DFT results

- CaMo5O8 (space group P21/c), (011) surface: the study of adsorption in HSE06 (starting from r²SCAN's structures) adsorption energy of H by HSE06 -0.65 eV
- ZrMoN2 (space group Pnma), (101) surface: the study of adsorption in HSE06 (starting from r²SCAN's structures) adsorption energy of H by HSE06 -1.21 eV